DFT results

| Formula | Space group | System | Functional | Result |
|---|---|---|---|---|
| hexagonal NaPd3Hg4Tl intermetallic | P6/mmm, No. 191 | element: Na | a learned potential, harmonic, on a structure that the potential relaxed and DFT didn't | lowest Γ-point optical phonon frequency from a machine-learned potential (negative if imaginary) 33 1/cm; highest Γ-point phonon frequency without LO-TO splitting (machine-learning potential) 231 1/cm; lowest cell-doubling zone-boundary phonon frequency (MLIP, imaginary modes shown as negative) 10 1/cm; largest imaginary phonon frequency from a machine-learning potential (given as negative, 0 if none) 0 1/cm; MLIP maximum phonon frequency 231 1/cm; ⟨ωph⟩ (ML potential) 96 1/cm |
| monoclinic lanthanum tin tantalum oxide (LaSnTaO6) | P2_1/c, No. 14 | - | PET-MAD, harmonic, on a structure that the potential relaxed and DFT didn't | lowest Γ-point optical phonon frequency from a machine-learned potential (negative if imaginary) 66 1/cm; highest Γ-point phonon frequency without LO-TO splitting (machine-learning potential) 811 1/cm; lowest cell-doubling zone-boundary phonon frequency (MLIP, imaginary modes shown as negative) 40 1/cm; largest imaginary phonon frequency from a machine-learning potential (given as negative, 0 if none) 0 1/cm; MLIP maximum phonon frequency 816 1/cm; ⟨ωph⟩ (ML potential) 341 1/cm |
| triclinic Se3 Si1 | P-1, No. 2 | - | PET-MAD, harmonic, on a structure that the potential relaxed and DFT didn't | lowest Γ-point optical phonon frequency from a machine-learned potential (negative if imaginary) 7 1/cm; highest Γ-point phonon frequency without LO-TO splitting (machine-learning potential) 489 1/cm; lowest cell-doubling zone-boundary phonon frequency (MLIP, imaginary modes shown as negative) -11 1/cm; largest imaginary phonon frequency from a machine-learning potential (given as negative, 0 if none) -11 1/cm; MLIP maximum phonon frequency 490 1/cm |
| cubic barium bismuth cadmium oxide (Ba2BiCdO6) | Fm-3m, No. 225 | - | a learned potential, harmonic, on a structure that the potential relaxed and DFT didn't | lowest Γ-point optical phonon frequency from a machine-learned potential (negative if imaginary) -91 1/cm; highest Γ-point phonon frequency without LO-TO splitting (machine-learning potential) 665 1/cm; lowest cell-doubling zone-boundary phonon frequency (MLIP, imaginary modes shown as negative) -58 1/cm; largest imaginary phonon frequency from a machine-learning potential (given as negative, 0 if none) -91 1/cm; MLIP maximum phonon frequency 667 1/cm; octahedral tilt frequency ω_tilt (MLIP, negative if imaginary) -91 1/cm |
| orthorhombic nickel boride (Ni5B3) | Cmcm, No. 63 | - | PET-MAD, harmonic, on a structure that the potential relaxed and DFT didn't | lowest Γ-point optical phonon frequency from a machine-learned potential (negative if imaginary) 102 1/cm; highest Γ-point phonon frequency without LO-TO splitting (machine-learning potential) 708 1/cm; lowest cell-doubling zone-boundary phonon frequency (MLIP, imaginary modes shown as negative) 53 1/cm; largest imaginary phonon frequency from a machine-learning potential (given as negative, 0 if none) 0 1/cm; MLIP maximum phonon frequency 722 1/cm; ⟨ωph⟩ (ML potential) 326 1/cm |